Calculations on MnFeCo3Pd3 (P4mm) with MACE-MPA-0 (machine-learned potential) (remark: without LO-TO splitting) yield a highest-frequency Γ mode without LO–TO splitting of 226 1/cm.
With SOGGA, we obtain for As3GaIn4Sb2 (R3m, rhombohedral) (ε_biax = +1.5% in the (11-20) plane, all other strains zero) (remark: without LO-TO splitting) a highest-frequency Γ mode without LO–TO splitting of 211 1/cm.
Calculations on Ag2AlGaO4 (P-3m1, trigonal) with r²SCAN (remark: without LO-TO splitting) yield a highest-frequency Γ mode without LO–TO splitting of 743 1/cm.
Calculations on MgPd2Pt (P4/mmm, tetragonal) ((001)-plane biaxial strain: +2%) with vdW-DF-cx (remark: without LO-TO splitting) yield a highest-frequency Γ mode without LO–TO splitting of 278 1/cm.